Within r2SCAN, NiAuF in No. 31 (at 300 K) is found to have a third- to second-order force ratio F3/F2 in percent at classical thermal displacements of 26, a four-phonon share of heat-carrying phonon scattering in per cent of 9 and a percentage of κ_lat carried by phonon coherences of 5.

Within r2SCAN, CuBS2 in I-42d (at 300 K) is found to have a third- to second-order force ratio F3/F2 in percent at classical thermal displacements of 16, a four-phonon share of heat-carrying phonon scattering in per cent of 8 and a percentage of κ_lat carried by phonon coherences of 2.

CrZr₃S₈ in No. 166 (at 600 K) was studied in r2SCAN+rVV10, where its third- to second-order force ratio F3/F2 in percent at classical thermal displacements equals 27, its four-phonon share of heat-carrying phonon scattering in per cent equals 15 and its percentage of κ_lat carried by phonon coherences equals 9.

Within r2SCAN, TaVO₅ in No. 85 (at 600 K) is found to have a third- to second-order force ratio F3/F2 in percent at classical thermal displacements of 20, a four-phonon share of heat-carrying phonon scattering in per cent of 19 and a percentage of κ_lat carried by phonon coherences of 20.

Cu2ZnSnTe2Se2 in Fmm2 (at 300 K) was studied in r2SCAN+rVV10, where its third- to second-order force ratio F3/F2 in percent at classical thermal displacements equals 22, its four-phonon share of heat-carrying phonon scattering in per cent equals 16 and its percentage of κ_lat carried by phonon coherences equals 2.

MgTeO4 in P2/c (at 600 K) was studied in r2SCAN, where its third- to second-order force ratio F3/F2 in percent at classical thermal displacements equals 19, its four-phonon share of heat-carrying phonon scattering in per cent equals 6 and its percentage of κ_lat carried by phonon coherences equals 8.

BaNiF4 in Cmc21 (at 300 K) was studied in r2SCAN+U, where its third- to second-order force ratio F3/F2 in percent at classical thermal displacements equals 22, its four-phonon share of heat-carrying phonon scattering in per cent equals 17 and its percentage of κ_lat carried by phonon coherences equals 24.